DFT results

BaAuGa2Ge (#107) by DFT-r2SCAN -> unscreened plasma energy of free electrons 4.65 eV, least unscreened plasma energy over polarisations 3.25 eV, lowest plasmon 12.04 eV, sunlight absorbed by an opaque piece 42 %, daylight through a 10 nm film 21 %, width of hyperbolic range 0.00 eV
Ra2CaSeO6 (#225) by DFT-r2SCAN -> energy above hull 0.0 meV/atom, cohesive energy 4.75 eV/atom, density 7.67 g/cm³, formation energy with spin-orbit coupling -2.284 eV/atom
RbGdZnS3 (#63) by DFT-HSE06 -> theoretical band gap 3.61 eV
La2Si4CN6 (#62) by DFT-HSE06 -> electronic permittivity 5.41, refractive index 2.33, birefringence 0.064, reflectance below the gap 0.159, electronic polarisability 22.9 Å³ per formula unit